DFT results

DFT (PBEsol) run on tetragonal CuAl8 in I4/mmm, at the lattice parameters of NbAl8 finished: near-Fermi-level density of states (DOS, window half-width ≈ 0.2 eV) = 0.347 states/eV per atom
HSE06 hybrid DFT run on orthorhombic Zr2Ni2Sn in Cmmm, -0.75% equibiaxial strain in (010) finished: near-Fermi-level density of states (DOS, window half-width ≈ 0.2 eV) = 0.433 states/eV per atom, strain energy E_s = 1.550 meV atom⁻¹, half-trace of the in-plane stress tensor (compression negative) = -1.933 GPa
r2SCAN+SOC run on Sc3Zn2Ga in P4/mmm finished: near-Fermi-level density of states (DOS, window half-width ≈ 0.2 eV) = 0.700 states/eV per atom
HSE06 hybrid DFT run on WC-type NbN in P-6m2, at 1.5 GPa finished: near-Fermi-level density of states (DOS, window half-width ≈ 0.2 eV) = 0.026 states/eV per atom
DFT (PBEsol) run on cubic NbZnCu4 in F-43m finished: near-Fermi-level density of states (DOS, window half-width ≈ 0.2 eV) = 0.843 states/eV per atom, polycrystalline shear modulus in the Voigt-Reuss-Hill approximation = 61.58 GPa, Hill Young's modulus E_H = 164.6 GPa, c11 = 221.4 GPa, c12 = 141.1 GPa, c44 = 82.00 GPa
r2SCAN+SOC run on hexagonal Ba2Ga3Si in P-6m2, (11-20) facet, t_film = 4.3 Å finished: near-Fermi-level density of states (DOS, window half-width ≈ 0.2 eV) = 0.721 states/eV per atom
LAK run on trigonal Mo3Co2NiSi3 in P3m1 finished: near-Fermi-level density of states (DOS, window half-width ≈ 0.2 eV) = 0.487 states/eV per atom
r2SCAN meta-GGA run on tetragonal InAu2Sb in P4/mmm, uniaxial strain ε = +1% along [100] finished: near-Fermi-level density of states (DOS, window half-width ≈ 0.2 eV) = 0.373 states/eV per atom, Fermi velocity averaged over the Fermi surface = 11.10 10⁵ m/s
DFT (PBEsol) run on orthorhombic Pt2CuLi in Pmmm finished: near-Fermi-level density of states (DOS, window half-width ≈ 0.2 eV) = 0.755 states/eV per atom, Fermi velocity averaged over the Fermi surface = 3.996 10⁵ m/s, polycrystalline shear modulus in the Voigt-Reuss-Hill approximation = 56.73 GPa, Hill Young's modulus E_H = 152.1 GPa, intraband plasma frequency ω_p (isotropic average) = 6.362 eV, direction-averaged ρλ = 7.889 10⁻¹⁶ Ω m²
r2SCAN meta-GGA run on orthorhombic CoPd4NiSn2 in Amm2 finished: near-Fermi-level density of states (DOS, window half-width ≈ 0.2 eV) = 0.469 states/eV per atom, degree of spin polarisation around E_F = -12.66 %, maximum site-projected spin moment = 1.826 μ_B
DFT-LDA run on orthorhombic Ti5Ge in Cmmm, at the lattice parameters of Ti5Sn finished: near-Fermi-level density of states (DOS, window half-width ≈ 0.2 eV) = 1.323 states/eV per atom
r2SCAN+rVV10 run on cubic Ca3AlO in Pm-3m finished: near-Fermi-level density of states (DOS, window half-width ≈ 0.2 eV) = 0.651 states/eV per atom
r2SCAN meta-GGA run on trigonal Co7Ni2Cu in P3m1 finished: near-Fermi-level density of states (DOS, window half-width ≈ 0.2 eV) = 0.662 states/eV per atom, degree of spin polarisation around E_F = -61.16 %, maximum site-projected spin moment = 1.859 μ_B
r2SCAN meta-GGA run on LaRu2Si2N in I4/mmm, (100) surface, 6.1 Å film finished: near-Fermi-level density of states (DOS, window half-width ≈ 0.2 eV) = 0.428 states/eV per atom
PBEsol+SOC run on L12 PtNi3 in Pm-3m finished: near-Fermi-level density of states (DOS, window half-width ≈ 0.2 eV) = 1.672 states/eV per atom, maximum site-projected spin moment = 0.634 μ_B, highest atom-resolved orbital moment m_L in absolute value = 0.095 μ_B
DFT (PBEsol) run on cubic TiIrCoPt in F-43m finished: near-Fermi-level density of states (DOS, window half-width ≈ 0.2 eV) = 1.485 states/eV per atom, Fermi velocity averaged over the Fermi surface = 1.889 10⁵ m/s, degree of spin polarisation around E_F = -38.44 %, maximum site-projected spin moment = 1.258 μ_B